* MoMgN2 [P6_3/mmc], Mo 3d core level, reference: molybdenum, in space group 229: r2SCAN meta-GGA core-electron binding energy (CEBE) measured from the VB top 229.71 eV, BE shift 1.81 eV, initial-state BE shift 1.37 eV, relaxation contribution to the binding energy shift 0.45 eV
* InSb, In 3d5/2 core level: HSE06 hybrid DFT core-electron binding energy (CEBE) measured from the VB top 441.51 eV
* X2-Y2SiO5, Si 2p3/2 core level: HSE06 hybrid DFT core-electron binding energy (CEBE) measured from the VB top 98.10 eV
* rutile SnO2, Sn 3d5/2 core level: HSE06 hybrid DFT core-electron binding energy (CEBE) measured from the VB top 481.07 eV
* In4Se3S [P63mc], S 2p core level, reference: 2H-TaS2, in space group 194: r2SCAN meta-GGA core-electron binding energy (CEBE) measured from the VB top 161.45 eV, BE shift 0.64 eV, initial-state BE shift 0.31 eV, relaxation contribution to the binding energy shift 0.33 eV
* SrMnSbF [P4/nmm], Mn 2p core level, reference: ferromagnetic MnP, in space group 62: r2SCAN meta-GGA core-electron binding energy (CEBE) measured from the VB top 639.24 eV, BE shift 0.54 eV, initial-state BE shift -0.49 eV, relaxation contribution to the binding energy shift 1.03 eV
* BaLu2O4 [Pnma], Lu 4d5/2 core level: HSE06 hybrid DFT core-electron binding energy (CEBE) measured from the VB top 187.75 eV
* higher manganese silicide Mn4Si7, Si 2p core level, reference: silicon, in space group 227: r2SCAN meta-GGA core-electron binding energy (CEBE) measured from the VB top 99.07 eV, BE shift 0.28 eV, initial-state BE shift 0.40 eV, relaxation contribution to the binding energy shift -0.12 eV
* TiBaOF4 [Pbcm], Ti 2p core level, reference: titanium, in space group 194: r2SCAN meta-GGA core-electron binding energy (CEBE) measured from the VB top 455.72 eV, BE shift 1.92 eV, initial-state BE shift -0.62 eV, relaxation contribution to the binding energy shift 2.55 eV
* ordered Mg0.25Zn0.75Se [P-43m], Zn 2p core level, reference: zinc, in space group 194: r2SCAN meta-GGA core-electron binding energy (CEBE) measured from the VB top 1021.04 eV, BE shift -0.76 eV, initial-state BE shift -1.96 eV, relaxation contribution to the binding energy shift 1.20 eV
* stannite CdCu2GeTe4, Ge 3d5/2 core level: HSE06 hybrid DFT core-electron binding energy (CEBE) measured from the VB top 29.66 eV
* cubic TiSrO3 [Pm-3m], Sr 3d core level, reference: strontium, in space group 225: r2SCAN meta-GGA core-electron binding energy (CEBE) measured from the VB top 131.43 eV, BE shift -2.77 eV, initial-state BE shift -4.30 eV, relaxation contribution to the binding energy shift 1.53 eV